La17Sc6MoO36 [P1] by HSE06 (remark: the magnetic order is undecided) -> magnetic moment per formula unit 3.0 μB
AlBe$_{8}$Cu$_{2}$Co [R3m] by r²SCAN -> net magnetic moment 0.00 μB/formula unit
Zn$_{4}$RbP$_{3}$ [P4/mmm] by LAK -> total magnetic moment 0.00 μB per formula unit
Sr2FeO3F [P4/nmm] by r²SCAN -> magnetic moment 0.00 μB/formula unit
GaYGe [P6$_{3}$/mmc] by r²SCAN -> total magnetic moment 0.00 μB/formula unit
Zn3BePoTe3 [R3m] by r2SCAN+rVV10 -> net magnetic moment 0.00 μB/formula unit
BiHg$_{4}$Ni$_{16}$Fe$_{9}$ [P4/mmm] by r²SCAN (remark: the magnetic order is undecided) -> magnetic moment 37.10 μB/formula unit
GaGeO$_{2}$ [R$\bar{3}$m] by r²SCAN -> total spin moment per formula unit 0.00 μB
Co$_{2}$NiCu$_{5}$ [I4/mmm] by LDA (remark: another spin order may be lower) -> magnetic moment 3.32 μB/formula unit
RhPdPt14 [Amm2] by r²SCAN -> total magnetic moment 6.42 μB per formula unit
copper(II) bromide [P$\bar{3}$m1] by GGA-PBE (remark: doubtful: a missing or small moment may come from starting with too little spin, or none) -> magnetic moment 0.00 μB/formula unit
MgTiN2 [Pmc21] by r²SCAN -> total magnetic moment 0.00 μB/formula unit